[PBEsol] Au8InSn2 (space group C2/m, monoclinic): volume of the unit cell (22 atoms) = 408.4 Å³
[PBEsol] Ru2FeNiAl4 (space group P4mm, tetragonal): cell volume V = 99.48 Å³, number of atoms in the cell = 8, volume per atom = 12.44 Å³
[MACE-MPA-0 (machine-learned potential)] Y2Mo2Ge2C (space group C2/m, monoclinic): volume of the unit cell (Z = 2) = 252.9 Å³, volume per atom = 18.07 Å³
[r2SCAN+rVV10] ZnGaSe2 (space group Pmn21, orthorhombic): cell volume V (48 atoms) = 1129 Å³, volume per atom = 23.52 Å³
[PET-OMat-S (machine-learned potential)] LuFeCrO4 (space group R3m, rhombohedral): unit cell volume (hexagonal axes) = 265.5 Å³, number of atoms in the cell = 21
[r2SCAN] Li4PdCdGe2 (space group P-4m2, tetragonal): unit cell volume (Z = 1) = 120.6 Å³
[PET-MAD-S 1.6 (machine-learned potential)] Ir3Rh3Pt2Al8 (space group C2/m, monoclinic) (remark: doubtful: it relaxed to a cell whose proportions differ from the given one's by over 8%): unit cell volume = 437.0 Å³, number of formula units Z = 2, volume per atom = 13.66 Å³
[EAM (force field)] FeCo3Ni (space group P21/m, monoclinic): unit cell volume = 111.6 Å³, number of formula units Z = 2
[PBEsol] YSH (space group P63/mmc, hexagonal): cell volume (Z = 2) = 87.50 Å³
[r2SCAN] MgPd12Ag3 (space group P4/mmm, tetragonal): conventional cell volume (16 atoms) = 245.8 Å³
[MACE-MPA-0 (machine-learned potential)] GeSi3O8 (space group P-4): unit cell volume = 191.4 Å³, number of formula units Z = 1
[r2SCAN] Ti3CoPd2Ge3 (space group Amm2, orthorhombic): volume of the unit cell = 267.3 Å³, number of atoms in the cell = 18
[HSEsol] BaAgSO (space group Pmmm, orthorhombic): unit cell volume = 85.13 Å³, number of formula units Z = 1
[PET-OMat-S (machine-learned potential)] Pt3Zn3Ga2 (space group Pmm2, orthorhombic): unit-cell volume = 122.3 Å³, number of atoms in the cell = 8, volume per atom = 15.29 Å³
[HSEsol] Cs16Ag8Bi7IBr48 (space group I4/m, tetragonal): unit cell volume (160 atoms) = 5626 Å³, volume per atom = 35.16 Å³
[MACE-MPA-0 (machine-learned potential)] ZrNbGe2Si2 (space group C2, monoclinic): unit cell volume = 196.1 Å³, number of atoms in the cell = 12